Calculations on Al2AgPd (Fm-3m, no. 225) with r2SCAN yield an energy above hull (E_hull) of 79 meV atom⁻¹, an energy of cohesion of 3.98 eV/atom, a DOS at EF of 0.20 per eV per atom, a band value of the electronic specific heat coefficient of 1.84 mJ/(mol K²) and a mass density of 7.42 g/cm3.

With r2SCAN+rVV10, we obtain for Bi4TiZr3 (Pmmn, no. 59) an energy above hull (E_hull) of 84 meV atom⁻¹, an energy of cohesion of 4.50 eV/atom, a DOS at EF of 0.54 per eV per atom, a band value of the electronic specific heat coefficient of 10.08 mJ/(mol K²), a mass density of 9.67 g/cm3 and a heat of formation with spin-orbit effects included of -0.350 eV/atom.

Calculations on SbSiTe3 (R-3) with r2SCAN+rVV10, harmonic, at constant volume yield a lattice specific heat at 298 K in the harmonic approximation (r2SCAN) of 118.0 J/(mol K).

Calculations on ZnAu2Sr2 (C2/m, no. 12) with r2SCAN yield an energy above hull (E_hull) of 15 meV atom⁻¹, an energy of cohesion of 3.07 eV/atom, a DOS at EF of 0.46 per eV per atom, a band value of the electronic specific heat coefficient of 5.35 mJ/(mol K²), a mass density of 8.03 g/cm3 and a heat of formation with spin-orbit effects included of -0.692 eV/atom.

Calculations on SrCa2PdN (P4/mmm) with r2SCAN yield an energy above hull (E_hull) of 108 meV atom⁻¹, an energy of cohesion of 3.64 eV/atom, a DOS at EF of 0.42 per eV per atom, a band value of the electronic specific heat coefficient of 5.00 mJ/(mol K²) and a mass density of 4.07 g/cm3.

With PBEsol+DMFT, we obtain for Sn2NiAuPd (P3m1, no. 156) ((10-10) in-plane biaxial strain of -0.5%) a Sommerfeld parameter γ of 5.710 mJ/(mol K²).

With r2SCAN, we obtain for RhIrPt (P4/nmm) an energy above hull (E_hull) of 3 meV atom⁻¹, an energy of cohesion of 6.11 eV/atom, a DOS at EF of 1.22 per eV per atom, a band value of the electronic specific heat coefficient of 8.61 mJ/(mol K²), a mass density of 18.85 g/cm3 and a heat of formation with spin-orbit effects included of -0.037 eV/atom.

Calculations on Nb5S4 (I4/m) with r2SCAN yield an energy above hull (E_hull) of 12 meV atom⁻¹, an energy of cohesion of 5.91 eV/atom, a DOS at EF of 0.53 per eV per atom, a band value of the electronic specific heat coefficient of 11.34 mJ/(mol K²) and a mass density of 6.33 g/cm3.

With r2SCAN, we obtain for SnZnSm (P63/mmc, no. 194) (remark: 4f levels left out) an energy above hull (E_hull) of 0.0 meV atom⁻¹, a DOS at EF of 0.17 per eV per atom, a band value of the electronic specific heat coefficient of 1.17 mJ/(mol K²), a mass density of 7.72 g/cm3 and a heat of formation with spin-orbit effects included of -0.731 eV/atom.

Calculations on RuLaCs2O6 (Fm-3m, no. 225) with PBEsol+DMFT yield a Sommerfeld parameter γ of 24.17 mJ/(mol K²).

Calculations on antiperovskite Ca3NBi (Pm-3m) with r2SCAN yield an isotropically averaged linear thermal expansion coefficient (TEC) at room temperature of 12.77 ppm/°C, an overall Grueneisen parameter (T = 300 K) of 1.412, a heat capacity Cp at room temperature of 115.75 J/(mol K) and an entropy S at T = 298.15 K of 157.65 J/(mol K).

Calculations on the (001) surface of Nb2Ru (I4/mmm) (4.8 Å film) with PBEsol+DMFT yield a Sommerfeld parameter γ of 12.870 mJ/(mol K²).

With r2SCAN+rVV10, we obtain for a-Hf0.55Al0.45O0.71N0.71 (remark: a learned potential made the glass) a S_vib(300 K) of 2.10 k_B per atom and a ZPVE of 77.9 meV atom⁻¹.

Calculations on CoScC2 (P4/nmm, no. 129) with PBEsol+DMFT yield a Sommerfeld parameter γ of 1.616 mJ/(mol K²).

Calculations on Ga3Ag6La2 (P-62m, no. 189) with r2SCAN yield an energy above hull (E_hull) of 79 meV atom⁻¹, an energy of cohesion of 3.36 eV/atom, a DOS at EF of 0.41 per eV per atom, a band value of the electronic specific heat coefficient of 10.8 mJ/(mol K²) and a mass density of 7.99 g/cm3.

Calculations on VNi3Se4 (P-43m, no. 215) with r2SCAN yield an energy above hull (E_hull) of 9 meV atom⁻¹, an energy of cohesion of 4.12 eV/atom, a DOS at EF of 0.35 per eV per atom, a band value of the electronic specific heat coefficient of 6.56 mJ/(mol K²) and a mass density of 5.62 g/cm3.

Calculations on CoNdSi3 (I4mm, no. 107) with r2SCAN yield a S_vib(50 K) of 8.0 J/(mol K), a S_vib(100 K) of 34.0 J/(mol K), a S_vib(200 K) of 88.0 J/(mol K), a S_vib(298 K) of 130.0 J/(mol K), a S_vib(600 K) of 211.5 J/(mol K) and a S_vib(1000 K) of 274.0 J/(mol K).

Calculations on a (0001)-oriented film of Rh2Sc3 (with a thickness of about 11 Å) with PBEsol+DMFT yield a Sommerfeld parameter γ of 9.375 mJ/(mol K²).

Calculations on Sc2Ni2Ga3 (C2/m) with r2SCAN yield an energy above hull (E_hull) of 50 meV atom⁻¹, an energy of cohesion of 4.33 eV/atom, a DOS at EF of 0.72 per eV per atom, a band value of the electronic specific heat coefficient of 11.90 mJ/(mol K²) and a mass density of 6.37 g/cm3.

With PBEsol+DMFT, we obtain for PtRu (P4/nmm, no. 129) a Sommerfeld parameter γ of 4.880 mJ/(mol K²).

Calculations on Pt2Ni2Nb (C2/c, no. 15) with r2SCAN yield an energy above hull (E_hull) of 108 meV atom⁻¹, an energy of cohesion of 5.83 eV/atom, a DOS at EF of 0.83 per eV per atom, a band value of the electronic specific heat coefficient of 9.80 mJ/(mol K²), a mass density of 14.47 g/cm3 and a heat of formation with spin-orbit effects included of -0.407 eV/atom.

With PBEsol, we obtain for CuSrP (P-6m2, no. 187) a frequency of the lowest Γ-point optical mode (negative values denote imaginary frequencies) of 131.1 cm-1, an isotropically averaged linear thermal expansion coefficient (TEC) at room temperature of 13.16 ppm/°C, a CTE perpendicular to c at room temperature of 11.69 ppm/°C, a CTE ∥ c at room temperature of 16.10 ppm/°C, an overall Grueneisen parameter (T = 300 K) of 1.475 and a heat capacity Cp at room temperature of 71.85 J/(mol K).

Calculations on Ni7BiS16 (R-3, no. 148) with r2SCAN, harmonic yield an upper edge divided by lower edge of the lowest-frequency gap in the r2SCAN phonon spectrum (set to 1 without a gap) of 1.46, a phonon zero-point energy computed with the r2SCAN functional of 41.7 meV atom⁻¹ and a r²SCAN-calculated S_vib at 298 K of 658 J/(mol K).

With r2SCAN, we obtain for InTi8Sb2 (C2/m, no. 12) an energy above hull (E_hull) of 54 meV atom⁻¹, an energy of cohesion of 4.42 eV/atom, a DOS at EF of 0.56 per eV per atom, a band value of the electronic specific heat coefficient of 14.4 mJ/(mol K²), a mass density of 6.01 g/cm3 and a heat of formation with spin-orbit effects included of -0.331 eV/atom.